| Compound | Symmetry | Case | Method | Result | experiment |
|---|---|---|---|---|---|
| wurtzite AlN | P6_3mc | (0001) in-plane biaxial strain of -1% | RPBE+D3(BJ) | electron effective mass 0.44 m_e | - |
| Zr3CN2 | I4/mmm | - | PET-OMat-S (machine-learned potential) | shear modulus (Hill average) 149.7 GPa; Young's modulus (Hill average) 369.8 GPa; elastic constant C11 427.5 GPa; elastic constant C12 163.0 GPa; elastic constant C13 111.3 GPa; elastic constant C33 466.2 GPa | - |
| LaOBr | R-3m | - | vdW-DF3-opt2 | density 5.41 g/cm³; energy above competing phases 114 meV/atom | LaOBr (PbFCl type, P4/nmm): density 6.11 g/cm³ (X-ray density from lattice constants, X-ray diffraction) |
| cubic BN | - | +2% (001) biaxial strain, out-of-plane dimension fixed | BLYP | hole mass (harmonic mean over directions) 0.536 m_e; energy relative to the unstrained cell 12.69 meV/atom; mean in-plane stress, positive in tension 16.99 GPa | - |
| Li2CuAl | F-43m | - | PBEsol | resistivity at 300 K of a square wire 8 nm wide 15.7 μΩ cm; product of density and phonon-limited resistivity at 300 K 19.8 μΩ cm g/cm³ | - |
| NaMnF5 | C2/c | - | r2SCAN+U | largest atomic moment 2.43 μB; magnetisation 0.00 T; lead of parallel spins over the best other order -1 meV per magnetic atom | - |
| Na2Te | P63/mmc | - | r²SCAN | density 3.46 g/cm³; energy above competing phases 72 meV/atom; cohesive energy 2.53 eV/atom | Na2Te (Fm-3m): density 2.9 g/cm³, cohesive energy 2.52 eV per atom (heats of formation) |
| 2H-NaTaS2 | - | - | r²SCAN | computed least direct gap 1.59 eV | - |
| RbZr3C2O2 | P6_3/mmc | wavelength: 633, thickness: 10 | PBEsol | least plasma energy over polarisations 0.08 eV; width of the clear window above the lowest plasmon 0.10 eV; reflectance at 633 nm 37 %; plasmonic quality −ε1/ε2 at 633 nm 0.00; lightness L* 57; redness a* 14 | - |
| CsCaAuHg3 | P6/mmm | - | r²SCAN | formation energy -0.44 eV/atom | - |
| TiReTc | P-3m1 | - | r2SCAN, from the optical spectrum | plasma energy of the free electrons 4.98 eV | - |
| SrWS4 | I-42m | - | r2SCAN+rVV10 | formation energy -1.17 eV/atom | - |